TiNbO4 in P-421m / PBE (remark: another spin order may be lower) / net magnetic moment per formula unit: 0.56 μB
Mo3As in Pm-3n, no. 223 / r2SCAN / net magnetic moment per formula unit: 0.00 μB
MnSi2 in P4/mmm / OFR2 / net magnetic moment per formula unit: 0.00 μB
K2MgTiSe4 in Fddd, no. 70 / PBE / net magnetic moment per formula unit: 0.00 μB
RbTlBr3 in P4/mmm, no. 123 / r2SCAN+rVV10 / net magnetic moment per formula unit: 0.00 μB
Na3PaTi2S6 in C2/m, no. 12 / r2SCAN / net magnetic moment per formula unit: 0.00 μB
GeBrF3 in I4mm, no. 107 / rev-vdW-DF2 / net magnetic moment per formula unit: 0.00 μB
InGaTeS2 in Cmc21, no. 36 / HSE06+D3 / net magnetic moment per formula unit: 0.00 μB
NiGeO3 in R32, no. 155 / r2SCAN (remark: another spin order may be lower) / net magnetic moment per formula unit: 2.0 μB
Ca3ReO6 in P21/c, no. 14 / r2SCAN (remark: the magnetic order is undecided) / net magnetic moment per formula unit: 0.00 μB
L12 CrPt3 in Pm-3m / r2SCAN+D3 / net magnetic moment per formula unit: 2.93 μB
LaMnSbO in P4/nmm, no. 129 / r2SCAN / net magnetic moment per formula unit: 0.00 μB
MoF3 in R-3c, no. 167 / r2SCAN / net magnetic moment per formula unit: 0.00 μB
Ti6ON2 in Pnnm / r2SCAN / net magnetic moment per formula unit: 0.00 μB
Pt2ZrSe4 in I41/a / r2SCAN+rVV10 / net magnetic moment per formula unit: 0.00 μB
fluorite-type SrCl2 in Fm-3m, no. 225 / r2SCAN0 / net magnetic moment per formula unit: 0.00 μB
half-Heusler ZrPdPb in F-43m / r2SCANh / net magnetic moment per formula unit: 0.00 μB
FeNi in Pm-3m, no. 221 / PBE / net magnetic moment per formula unit: 3.51 μB
Rb3FeF6 in I4/mmm, no. 139 / PBE (remark: another spin order may be lower) / net magnetic moment per formula unit: 5.0 μB
filled skutterudite YFe4P12 / r2SCAN / net magnetic moment per formula unit: 0.00 μB
AgCrZrTe4 in P2/m, no. 10 / HSEsol (remark: another spin order may be lower) / net magnetic moment per formula unit: 2.96 μB
Cd2SeS in Pna21, no. 33 / r2SCAN+rVV10 / net magnetic moment per formula unit: 0.00 μB
Ni2Ir3Pt2Be2 in I4/mmm, no. 139 / PBE / net magnetic moment per formula unit: 0.00 μB
Ac2MgO4 in I4/mmm, no. 139 / r2SCAN / net magnetic moment per formula unit: 0.00 μB